Crystal; Space group; Method; Result
Fr2RbBiF6; P21/c; DFT (r2SCAN); "F 2p orbital occupancy per atom 5.7; occupied F 2p band centre relative to the VBM -2.49 eV"
Tl2Sr3Cl8; C2/m; r2SCAN+rVV10; "Tl 6s orbital occupancy per atom 2.0; occupied Tl 6s band centre relative to the VBM -2.67 eV; Tl 6p orbital occupancy per atom 0.7; Cl 3p orbital occupancy per atom 5.7; occupied Cl 3p band centre relative to the VBM -1.53 eV"
tetragonal intermetallic Ta4W3; I4/mmm; DFT (r2SCAN); "Ta 5d orbital occupancy per atom 4.0; occupied Ta 5d band center relative to the Fermi level -1.96 eV; W 5d orbital occupancy per atom 5.0; occupied W 5d band center relative to the Fermi level -2.23 eV"
monoclinic RhAsP; P21/c; DFT (r2SCAN); "Rh 4d orbital occupancy per atom 8.1; occupied Rh 4d band centre relative to the VBM -3.57 eV; As 4s orbital occupancy per atom 1.6; occupied As 4s band centre relative to the VBM -11.56 eV; As 4p orbital occupancy per atom 3.3; occupied As 4p band centre relative to the VBM -4.10 eV"
tetragonal intermetallic Dy2Au2Sn; P42/mnm; DFT (r2SCAN); "Sn 5p orbital occupancy per atom 3.0; occupied Sn 5p band center relative to the Fermi level -2.73 eV"
tetragonal intermetallic V4WPt5; P4/mmm; DFT (r2SCAN); "V 3d orbital occupancy per atom 3.9; occupied V 3d band center relative to the Fermi level -1.77 eV; W 5d orbital occupancy per atom 5.0; occupied W 5d band center relative to the Fermi level -3.34 eV; Pt 5d orbital occupancy per atom 8.8; occupied Pt 5d band center relative to the Fermi level -4.35 eV"
tetragonal intermetallic Ti5AuIn4; P4/mmm; DFT (r2SCAN); "In 5p orbital occupancy per atom 2.5; occupied In 5p band center relative to the Fermi level -3.18 eV"
Sc3Fe7Ga2; R-3m; DFT (r2SCAN); "Ga 4p orbital occupancy per atom 2.6; occupied Ga 4p band center relative to the Fermi level -3.31 eV"
orthorhombic Gd3O4Br; Cmcm; DFT (r2SCAN); "Gd 5d orbital occupancy per atom 1.2; occupied Gd 5d band centre relative to the VBM -2.01 eV; Gd 4f orbital occupancy per atom 7.1; occupied Gd 4f band centre relative to the VBM -2.04 eV; O 2p orbital occupancy per atom 4.9; occupied O 2p band centre relative to the VBM -1.46 eV"
Tl3CaPu2Te6; C2/m; r2SCAN+rVV10; "Tl 6s orbital occupancy per atom 1.9; occupied Tl 6s band center relative to the Fermi level -4.67 eV; Tl 6p orbital occupancy per atom 1.1; Pu 6d orbital occupancy per atom 2.3; Pu 5f orbital occupancy per atom 5.3; occupied Pu 5f band center relative to the Fermi level -1.21 eV"
trigonal intermetallic Ca3Au2Bi; P-3m1; DFT (r2SCAN); "Au 5d orbital occupancy per atom 9.9; occupied Au 5d band center relative to the Fermi level -4.64 eV; Bi 6s orbital occupancy per atom 1.8; occupied Bi 6s band center relative to the Fermi level -11.08 eV; Bi 6p orbital occupancy per atom 4.8; occupied Bi 6p band center relative to the Fermi level -2.36 eV"
cubic intermetallic NiIn4; Im-3m; DFT (r2SCAN); "Ni 3d orbital occupancy per atom 8.9; occupied Ni 3d band center relative to the Fermi level -2.13 eV; In 5s orbital occupancy per atom 1.1; occupied In 5s band center relative to the Fermi level -5.69 eV; In 5p orbital occupancy per atom 2.0; occupied In 5p band center relative to the Fermi level -3.34 eV"
rhombohedral ThNF; R-3m; DFT (r2SCAN); "Th 6d orbital occupancy per atom 1.7; occupied Th 6d band centre relative to the VBM -3.58 eV; Th 5f orbital occupancy per atom 0.6; occupied Th 5f band centre relative to the VBM -2.20 eV; N 2p orbital occupancy per atom 3.9; occupied N 2p band centre relative to the VBM -1.81 eV"
TiNbMn4; R3m; DFT (r2SCAN); "Ti 3d orbital occupancy per atom 2.9; occupied Ti 3d band center relative to the Fermi level -1.77 eV; Nb 4d orbital occupancy per atom 4.4; occupied Nb 4d band center relative to the Fermi level -2.28 eV; Mn 3d orbital occupancy per atom 5.8; occupied Mn 3d band center relative to the Fermi level -2.67 eV"
Ca(XeF2)4(AsF6)2; P21; r2SCAN+rVV10; "F 2p orbital occupancy per atom 5.5; occupied F 2p band centre relative to the VBM -2.49 eV"
LaMg2GaN; Cmcm; DFT (r2SCAN); "Ga 4p orbital occupancy per atom 3.3; occupied Ga 4p band center relative to the Fermi level -1.85 eV; N 2p orbital occupancy per atom 4.4; occupied N 2p band center relative to the Fermi level -2.90 eV"